[r²SCAN] Ca2Rh4GaAs3 (P-4m2): unscreened plasma energy of the conduction electrons = 3.59 eV, unscreened plasma energy (minimum over polarisation directions) = 2.84 eV, energy of the lowest plasmon mode = 15.68 eV, −Re(ε)/Im(ε) at a wavelength of 633 nm = 0.38, solar energy absorption of an opaque layer = 41 %, light transmittance τv of a 10 nm layer = 34 %
[r2SCAN+rVV10] Cu2SnTe4 (I-42m): unscreened plasma energy of the conduction electrons = 3.65 eV, unscreened plasma energy (minimum over polarisation directions) = 3.50 eV, energy of the lowest plasmon mode = 15.70 eV, solar energy absorption of an opaque layer = 56 %, light transmittance τv of a 10 nm layer = 62 %, hyperbolic window width = 0.00 eV
[r²SCAN] Fe6RhPt (P4/mmm): unscreened plasma energy of the conduction electrons = 5.58 eV, unscreened plasma energy (minimum over polarisation directions) = 5.50 eV, −Re(ε)/Im(ε) at a wavelength of 633 nm = 0.21, solar energy absorption of an opaque layer = 36 %, light transmittance τv of a 10 nm layer = 23 %, hyperbolic window width = 0.00 eV
[r²SCAN] CaRuB4 (Cmmm): unscreened plasma energy of the conduction electrons = 3.16 eV, unscreened plasma energy (minimum over polarisation directions) = 2.21 eV, energy of the lowest plasmon mode = 19.28 eV, solar energy absorption of an opaque layer = 55 %, light transmittance τv of a 10 nm layer = 31 %, hyperbolic window width = 0.00 eV
[r²SCAN] Ti2TaAl3 (Cmmm): unscreened plasma energy of the conduction electrons = 5.03 eV, unscreened plasma energy (minimum over polarisation directions) = 4.80 eV, energy of the lowest plasmon mode = 17.34 eV, −Re(ε)/Im(ε) at a wavelength of 633 nm = 0.05, solar energy absorption of an opaque layer = 41 %, light transmittance τv of a 10 nm layer = 27 %
[r²SCAN] Cu6ScO8Cl (Fm-3m): unscreened plasma energy of the conduction electrons = 1.36 eV, solar energy absorption of an opaque layer = 73 %, light transmittance τv of a 10 nm layer = 55 %, average interband ε₂ between 800 and 2500 nm = 7.4
[r²SCAN] Ag5Au6Al (Cmmm): unscreened plasma energy of the conduction electrons = 7.64 eV, unscreened plasma energy (minimum over polarisation directions) = 7.42 eV, −Re(ε)/Im(ε) at a wavelength of 633 nm = 3.5, solar energy absorption of an opaque layer = 18 %, light transmittance τv of a 10 nm layer = 50 %, hyperbolic window width = 0.00 eV
[r²SCAN] LaZnGe (P-6m2): unscreened plasma energy of the conduction electrons = 3.40 eV, unscreened plasma energy (minimum over polarisation directions) = 2.95 eV, energy of the lowest plasmon mode = 0.73 eV, interband threshold energy Eib = 0.94 eV, width of the transparent region above the plasmon frequency = 0.20 eV, solar energy absorption of an opaque layer = 54 %
[r²SCAN] Sc4InC2Bi (P-6m2): unscreened plasma energy of the conduction electrons = 4.13 eV, unscreened plasma energy (minimum over polarisation directions) = 0.49 eV, energy of the lowest plasmon mode = 13.19 eV, solar energy absorption of an opaque layer = 47 %, light transmittance τv of a 10 nm layer = 37 %, hyperbolic window width = 0.30 eV
[r²SCAN] La2YS3 (I4/mmm): unscreened plasma energy of the conduction electrons = 5.22 eV, unscreened plasma energy (minimum over polarisation directions) = 4.91 eV, energy of the lowest plasmon mode = 12.13 eV, −Re(ε)/Im(ε) at a wavelength of 633 nm = 1.9, solar energy absorption of an opaque layer = 34 %, light transmittance τv of a 10 nm layer = 77 %
[r²SCAN] TiRhIrZn (F-43m): unscreened plasma energy of the conduction electrons = 2.19 eV, energy of the lowest plasmon mode = 15.02 eV, solar energy absorption of an opaque layer = 44 %, light transmittance τv of a 10 nm layer = 24 %, average interband ε₂ between 800 and 2500 nm = 43
[r²SCAN] CuZnSe2 (Cm): unscreened plasma energy of the conduction electrons = 3.22 eV, unscreened plasma energy (minimum over polarisation directions) = 2.61 eV, energy of the lowest plasmon mode = 2.03 eV, width of the transparent region above the plasmon frequency = 0.10 eV, −Re(ε)/Im(ε) at a wavelength of 633 nm = 0.12, solar energy absorption of an opaque layer = 56 %
[r²SCAN] MgCuGa2 (Cmcm): unscreened plasma energy of the conduction electrons = 6.32 eV, unscreened plasma energy (minimum over polarisation directions) = 5.80 eV, energy of the lowest plasmon mode = 14.29 eV, −Re(ε)/Im(ε) at a wavelength of 633 nm = 0.15, solar energy absorption of an opaque layer = 31 %, light transmittance τv of a 10 nm layer = 11 %
[r²SCAN] GaNb2S4 (Imm2): unscreened plasma energy of the conduction electrons = 2.49 eV, unscreened plasma energy (minimum over polarisation directions) = 1.51 eV, energy of the lowest plasmon mode = 19.94 eV, solar energy absorption of an opaque layer = 67 %, light transmittance τv of a 10 nm layer = 42 %, hyperbolic window width = 0.00 eV
[r²SCAN] Y5Pt2Au2 (Cmce): unscreened plasma energy of the conduction electrons = 2.09 eV, unscreened plasma energy (minimum over polarisation directions) = 1.84 eV, energy of the lowest plasmon mode = 11.95 eV, −Re(ε)/Im(ε) at a wavelength of 633 nm = 0.35, solar energy absorption of an opaque layer = 41 %, light transmittance τv of a 10 nm layer = 31 %
[r2SCAN+rVV10] AgSn2Se4 (Fd-3m): unscreened plasma energy of the conduction electrons = 3.03 eV, energy of the lowest plasmon mode = 0.93 eV, width of the transparent region above the plasmon frequency = 0.39 eV, solar energy absorption of an opaque layer = 68 %, light transmittance τv of a 10 nm layer = 57 %, average interband ε₂ between 800 and 2500 nm = 0.58
[r²SCAN] Sr2AgIn8 (P4/mmm): unscreened plasma energy of the conduction electrons = 5.53 eV, unscreened plasma energy (minimum over polarisation directions) = 4.68 eV, energy of the lowest plasmon mode = 11.25 eV, −Re(ε)/Im(ε) at a wavelength of 633 nm = 1.3, solar energy absorption of an opaque layer = 21 %, light transmittance τv of a 10 nm layer = 22 %
[r²SCAN] YFe2Al2B (P4/mmm): unscreened plasma energy of the conduction electrons = 2.49 eV, energy of the lowest plasmon mode = 16.12 eV, solar energy absorption of an opaque layer = 50 %, light transmittance τv of a 10 nm layer = 35 %, average interband ε₂ between 800 and 2500 nm = 33
[r²SCAN] CaLa3Rh (Pm-3m): unscreened plasma energy of the conduction electrons = 3.00 eV, energy of the lowest plasmon mode = 9.81 eV, −Re(ε)/Im(ε) at a wavelength of 633 nm = 0.30, solar energy absorption of an opaque layer = 41 %, light transmittance τv of a 10 nm layer = 33 %, average interband ε₂ between 800 and 2500 nm = 35
[r²SCAN] HfZn2Al (P4/mmm): unscreened plasma energy of the conduction electrons = 5.24 eV, unscreened plasma energy (minimum over polarisation directions) = 4.89 eV, energy of the lowest plasmon mode = 16.18 eV, solar energy absorption of an opaque layer = 46 %, light transmittance τv of a 10 nm layer = 24 %, hyperbolic window width = 0.00 eV
[r²SCAN] Zr8CuAl2 (P4/mmm): unscreened plasma energy of the conduction electrons = 2.74 eV, unscreened plasma energy (minimum over polarisation directions) = 2.24 eV, energy of the lowest plasmon mode = 15.25 eV, −Re(ε)/Im(ε) at a wavelength of 633 nm = 0.09, solar energy absorption of an opaque layer = 38 %, light transmittance τv of a 10 nm layer = 19 %
[r²SCAN] Sc2MgS (R-3m): unscreened plasma energy of the conduction electrons = 3.16 eV, −Re(ε)/Im(ε) at a wavelength of 633 nm = 0.02, solar energy absorption of an opaque layer = 45 %, light transmittance τv of a 10 nm layer = 28 %, hyperbolic window width = 0.00 eV
[r²SCAN] C1b MnPtSn: unscreened plasma energy of the conduction electrons = 6.36 eV, energy of the lowest plasmon mode = 1.98 eV, width of the transparent region above the plasmon frequency = 0.00 eV, −Re(ε)/Im(ε) at a wavelength of 633 nm = 0.11, solar energy absorption of an opaque layer = 38 %, light transmittance τv of a 10 nm layer = 49 %
[r²SCAN] Zr2GaSb3 (P-4m2): unscreened plasma energy of the conduction electrons = 3.89 eV, unscreened plasma energy (minimum over polarisation directions) = 1.74 eV, energy of the lowest plasmon mode = 16.81 eV, solar energy absorption of an opaque layer = 50 %, light transmittance τv of a 10 nm layer = 25 %, hyperbolic window width = 0.00 eV
[r²SCAN] Sr3BO5 (I4/mcm): unscreened plasma energy of the conduction electrons = 1.38 eV, unscreened plasma energy (minimum over polarisation directions) = 0.99 eV, energy of the lowest plasmon mode = 1.43 eV, width of the transparent region above the plasmon frequency = 5.12 eV, solar energy absorption of an opaque layer = 83 %, light transmittance τv of a 10 nm layer = 96 %
[r²SCAN] Sc4PtGa3 (P4/mmm): unscreened plasma energy of the conduction electrons = 3.46 eV, unscreened plasma energy (minimum over polarisation directions) = 2.48 eV, energy of the lowest plasmon mode = 13.89 eV, −Re(ε)/Im(ε) at a wavelength of 633 nm = 0.12, solar energy absorption of an opaque layer = 41 %, light transmittance τv of a 10 nm layer = 22 %
[r²SCAN] Ni4GaSi (Pmc2_1): unscreened plasma energy of the conduction electrons = 2.94 eV, unscreened plasma energy (minimum over polarisation directions) = 2.44 eV, energy of the lowest plasmon mode = 19.31 eV, −Re(ε)/Im(ε) at a wavelength of 633 nm = 0.37, solar energy absorption of an opaque layer = 40 %, light transmittance τv of a 10 nm layer = 30 %
[r²SCAN] LaCu2Al4Si (Pmm2): unscreened plasma energy of the conduction electrons = 4.15 eV, unscreened plasma energy (minimum over polarisation directions) = 2.04 eV, energy of the lowest plasmon mode = 14.62 eV, solar energy absorption of an opaque layer = 39 %, light transmittance τv of a 10 nm layer = 17 %, hyperbolic window width = 0.00 eV
[r²SCAN] Zr5ZnSn3 (P6_3/mcm): unscreened plasma energy of the conduction electrons = 2.78 eV, unscreened plasma energy (minimum over polarisation directions) = 1.90 eV, energy of the lowest plasmon mode = 16.57 eV, solar energy absorption of an opaque layer = 49 %, light transmittance τv of a 10 nm layer = 27 %, hyperbolic window width = 0.00 eV
[r²SCAN] Ba7Ir12B12 (R-3m): unscreened plasma energy of the conduction electrons = 1.64 eV, solar energy absorption of an opaque layer = 59 %, light transmittance τv of a 10 nm layer = 31 %, average interband ε₂ between 800 and 2500 nm = 13
[r²SCAN] Sc2MgIr4Ga (P4/mmm): unscreened plasma energy of the conduction electrons = 5.35 eV, energy of the lowest plasmon mode = 13.60 eV, −Re(ε)/Im(ε) at a wavelength of 633 nm = 0.21, solar energy absorption of an opaque layer = 43 %, light transmittance τv of a 10 nm layer = 27 %, hyperbolic window width = 0.00 eV
[r²SCAN] Sr2YPd4Ge3 (P-4m2): unscreened plasma energy of the conduction electrons = 3.48 eV, unscreened plasma energy (minimum over polarisation directions) = 2.37 eV, energy of the lowest plasmon mode = 12.99 eV, −Re(ε)/Im(ε) at a wavelength of 633 nm = 0.38, solar energy absorption of an opaque layer = 44 %, light transmittance τv of a 10 nm layer = 41 %